Computed values

HSE run on In1 Si1 Te3 (No. 162), bromine at the tellurium position (remark: further charges may be stable) finished: trap level E_t − E_v (1+/0) = 0.94 eV, trap depth E_c − E_t (1+/0) = 0.02 eV
r²SCAN with HSE06 band edges run on K2NiF4-type Ca2GeO4 (I4/mmm), Al on Ge's site (remark: further charges may be stable) finished: trap level E_t − E_v (0/1−) = 1.07 eV, trap depth E_c − E_t (0/1−) = 4.01 eV
HSE run on tungsten sulfoselenide (WSeS) (No. 164), selenium vacancy finished: trap level E_t − E_v (0/1−) = 1.15 eV, trap depth E_c − E_t (0/1−) = 0.24 eV
HSE run on beta-SnS (Cmcm), Cl on S's site (remark: By its imaginary polar vibration the perfect crystal would distort at 0 K, and these numbers are for the undistorted form) finished: trap level E_t − E_v (1+/0) = 0.56 eV, trap depth E_c − E_t (1+/0) = 0.00 eV
HSE run on palladium selenite (PdSeO3) (No. 11), palladium vacancy finished: trap level E_t − E_v (1−/2−) = 0.83 eV, trap depth E_c − E_t (1−/2−) = 2.01 eV
HSE run on beta-Ga2O3 (C2/m), Sn on Ga's site next to interstitial H finished: trap level E_t − E_v (2+/0) = 3.96 eV, trap depth E_c − E_t (2+/0) = 0.22 eV
HSE run on beta-magnesium diphosphate, native oxygen interstitial finished: trap level E_t − E_v (2+/1+) = 0.41 eV, trap depth E_c − E_t (2+/1+) = 7.08 eV, trap level E_t − E_v (1+/0) = 0.92 eV, trap depth E_c − E_t (1+/0) = 6.58 eV, trap level E_t − E_v (0/2−) = 2.96 eV, trap depth E_c − E_t (0/2−) = 4.54 eV
r²SCAN with HSE06 band edges run on moissanite-6H (silicon carbide), hydrogen interstitial finished: trap level E_t − E_v (1+/1−) = 1.80 eV, trap depth E_c − E_t (1+/1−) = 1.12 eV
HSE run on Zn4P6N12S (I-43m), Nd on Zn's site (remark: 4f levels left out) finished: trap level E_t − E_v (2−/3−) = 5.52 eV, trap depth E_c − E_t (2−/3−) = 0.31 eV
HSE run on calcium pyrovanadate (Ca2V2O7) (No. 12), molybdenum at the vanadium position finished: trap level E_t − E_v (1+/0) = 3.84 eV, trap depth E_c − E_t (1+/0) = 0.94 eV, trap level E_t − E_v (0/1−) = 3.89 eV, trap depth E_c − E_t (0/1−) = 0.89 eV
r²SCAN run on zinc-blende GaSb (F-43m), Te on Sb's site next to interstitial H (remark: the host may rearrange around Te_Sb–H_i(0); at or just beyond a band edge in HSE06) finished: trap level E_t − E_v (2+/0) = -0.19 eV